Q: What does PBEsol give for IrCu in P4/mmm, No. 123?
A: The unit cell volume (2 atoms) is 25.74 Å³.

Task: estimate the SevenNet-l3i5+D3(BJ) (machine-learned potential) result for Be$_2$ZnF$_6$ in C222, No. 21.
Answer: unit cell volume 270.2 Å³ and number of atoms in the cell 18

Q: What does HSE06 give for CaLaAu$_4$ in Imm2, No. 44?
A: The unit cell volume (Z = 2) is 282.3 Å³.

Task: estimate the r2SCAN result for BaVO$_3$ in P6$_3$/mmc, No. 194.
Answer: unit cell volume 136.6 Å³ and number of formula units Z 2

Q: What does MACE-MPA-0+D3(BJ) (machine-learned potential) give for BaInTaO$_5$ in C2/c, No. 15?
A: The unit cell volume is 511.5 Å³ and the number of formula units Z is 4.

Q: What does PET-OMat-S+D3(BJ) (machine-learned potential) give for kappa-aluminium oxide?
A: The unit cell volume (Z = 8) is 363.2 Å³ and the volume per atom is 9.081 Å³.

Task: estimate the HSE06 result for CuPS$_3$ in P4$_2$/mnm, No. 136.
Answer: unit cell volume (20 atoms) 440.8 Å³

Task: estimate the r2SCAN result for RbBa$_2$P$_5$O$_{15}$ in Pc, No. 7.
Answer: unit cell volume 697.4 Å³ and number of formula units Z 2